Simulation summary

## tetragonal intermetallic TiCoPt [P4/nmm], (0 0 1) slab
r²SCAN results
work function: 4.82 eV

## TiFeIrIn [F-43m], (110) surface, ending in TiFeIrIn over TiFeIrIn
r²SCAN results
work function: 4.49 eV

## orthorhombic TiRu7O16 (titanium ruthenium oxide) [Immm], (0 1 0) slab
r²SCAN results
work function: 5.69 eV

## hexagonal MgV2B6 (magnesium vanadium boride) [P6/mmm], (0001) slab
r²SCAN results
work function: 3.84 eV